{"formula": "TaFe4Al2", "sg": "R-3m", "case": "(11-20) surface", "xc": "DFT (r2SCAN)", "γ_surf [J/m2]": 2.4}
{"formula": "F-43m AlAs(111)A on I4/mcm TlInSe2(100)", "xc": "r2SCAN+rVV10", "work of separation [J/m2]": 0.648, "shortest nearest-neighbor distance across the interface [Å]": 2.42, "interface dipole [eV]": -0.372}